Simulation summary

compound & space group & system & theory & remark & result \\
\hline
intermetallic Y$_{4}$Ir$_{7}$Ga$_{6}$ & Im$\bar{3}$m, cubic & - & r2SCAN & - & states at Fermi level with spin-orbit coupling 0.43 per eV per atom \\
intermetallic HfAg$_{2}$Zn$_{9}$ & R$\bar{3}$m, rhombohedral & - & r2SCAN & - & calculated band gap with spin-orbit coupling 0.00 eV \\
intermetallic CoPt$_{2}$ & P$\bar{3}$m1, trigonal & - & r2SCAN & - & electrons per atom (filled shells, Co 3d) 7.6; band centre from the Fermi level (filled shells, Co 3d) -2.66 eV; electrons per atom (filled shells, Pt 5d) 9.0; band centre from the Fermi level (filled shells, Pt 5d) -3.69 eV \\
intermetallic HfCoCuIn & F$\bar{4}$3m, cubic & - & r2SCAN & - & mean Bader charge (Hf) 1.44 e; mean Bader charge (Co) -0.75 e; mean Bader charge (Cu) -0.66 e; mean Bader charge (In) -0.02 e \\
AmSe$_{2}$I$_{2}$ & P$\bar{1}$, triclinic & - & r2SCAN+rVV10 & - & mean Bader charge (Am) 1.63 e; mean Bader charge (Se) -0.30 e; mean Bader charge (I) -0.52 e \\
intermetallic TaMnFeGa & F$\bar{4}$3m, cubic & - & r2SCAN & - & electrons per atom (filled shells, Ta 5d) 4.2; band centre from the Fermi level (filled shells, Ta 5d) -2.70 eV; electrons per atom (filled shells, Mn 3d) 5.7; band centre from the Fermi level (filled shells, Mn 3d) -2.98 eV; electrons per atom (filled shells, Fe 3d) 6.7; band centre from the Fermi level (filled shells, Fe 3d) -2.70 eV \\
intermetallic ScTi$_{2}$Cu$_{6}$ & R$\bar{3}$m, rhombohedral & - & r2SCAN & - & field gradient Vzz (Sc) 3.26 ×10²¹ V/m²; field gradient's asymmetry (Sc) 0.00; quadrupole coupling size (Sc) 17.4 MHz; highest NQR line (Sc) 3.72 MHz; field gradient Vzz (Ti) 2.49 ×10²¹ V/m²; field gradient's asymmetry (Ti) 0.00 \\
TlAlPAs & Cc & - & r2SCAN & - & energy of formation -0.29 eV per atom \\
RbLiPuO3 & P21/m & - & r2SCAN shifted to the HSE06 gap & - & refractive index at long wavelengths 1.86; electronic permittivity 3.47; refractive index at 589 nm 1.93; birefringence at long wavelengths 0.240; birefringence at 589 nm 0.321; Abbe number 11 \\
CaCrTi(PO$_{4}$)$_{3}$ & R3c, rhombohedral & - & r2SCAN+U & without LO-TO splitting & top optical phonon 1240 cm⁻¹ \\
calcium nickel gallium silicide Ca$_{2}$Ni$_{3}$GaSi$_{4}$ & P$\bar{4}$m2, tetragonal & - & r2SCAN & - & states at the Fermi level per eV per atom of its element (Ca 3d) 0.28; states at the Fermi level per eV per atom of its element (Ni 3d) 0.42; states at the Fermi level per eV per atom of its element (Ga 4s) 0.017; states at the Fermi level per eV per atom of its element (Ga 4p) 0.15; states at the Fermi level per eV per atom of its element (Si 3p) 0.34 \\
intermetallic YNbAl & P4/nmm, tetragonal & - & r2SCAN & - & absorption of a small sphere in water (400 to 700 nm) 17 μm²/μm³; absorption of a small sphere in water (700 to 1350 nm) 5.7 μm²/μm³ \\
C15 TiCo$_{2}$ & Fd$\bar{3}$m, cubic & absolute temperature 600 K & r2SCAN & - & median free path (heat carriers) 5.5 nm; median speed (heat carriers) 2.4 km/s; median lifetime (heat carriers) 2.6 ps \\
Zr$_{3}$Lu gate electrode on amorphous hafnium oxide & - & - & r2SCAN & a learned potential made the glass; this method failed a lab check: effective work function on HfO₂ & effective work function 3.335 eV \\
strontium calcium antimonide SrCa$_{2}$Sb$_{2}$ & P$\bar{3}$m1, trigonal & - & mBEEF & - & volume 37.4 Å³ per atom \\
intermetallic CoNi$_{3}$ & P4/nmm, tetragonal & - & EAM (force field) & - & bulk modulus 180 GPa \\
gallium nitride & - & defect pair of P on the N site and Li on the Ga site ($\mathrm{P_{N}}$–$\mathrm{Li_{Ga}}$) & r2SCAN & Li_Ga–P_N(+2) can rearrange into a lower defect; Li_Ga–P_N can rearrange into a lower defect & metastable transition level above valence band (+2/+1) 0.91 eV \\
zinc antimonite & P4$_{2}$/mbc, tetragonal & native Zn interstitial ($\mathrm{Zn_{i}}$) & r2SCAN with HSE06 band edges & further charges may be stable & zero phonon line (hole capture at charge 0) 1.88 eV; relaxation energy (hole capture at charge 0) 0.64 eV; emission peak if radiative (hole capture at charge 0) 1.24 eV; emission width at 300 K (hole capture at charge 0) 0.46 eV \\
C$_{28}$H$_{34}$N$_{8}$O$_{8}$S$_{2}$ & P$\bar{1}$, triclinic & - & r2SCAN+rVV10 & - & field gradient Vzz (S) -1.60 ×10²¹ V/m²; field gradient's asymmetry (S) 0.33; quadrupole coupling size (S) 2.68 MHz; highest NQR line (S) 1.37 MHz \\
ytterbium silver gold silicide YbAgAuSi$_{2}$ & I$\bar{4}$m2, tetragonal & - & r2SCAN & - & field gradient Vzz (Ag) -2.21 ×10²¹ V/m²; field gradient's asymmetry (Ag) 0.00; field gradient Vzz (Si) 0.70 ×10²¹ V/m² \\
9R-barium manganite & - & gap: G0W0, wavelength: 365, period: 100, width: 30, height: 150 & r2SCAN with the gap of VASP's G₀W₀@r2SCAN, with independent particles & - & film's refractive index n at 365 nm 2.93; film's extinction coefficient k at 365 nm 0.03 \\
intermetallic Zr$_{5}$InBi$_{3}$ & P6$_{3}$/mcm, hexagonal & (0001) slab & r2SCAN & - & surface energy 1.22 J/m² \\
tetragonal AlInP$_{2}$(100) [zincblende (110)] with a loellingite iron diarsenide (101) overlayer & - & - & r2SCAN+rVV10 & - & work of separation 1.67 J/m²; shortest distance across 2.33 Å; interface dipole -0.25 eV \\
strontium scandium aluminum oxide Sr$_{3}$ScAl$_{2}$O$_{8}$ & C2/c, monoclinic & - & HSE06 & - & sizes of the largest moments within atomic spheres (O) 0.41 μB \\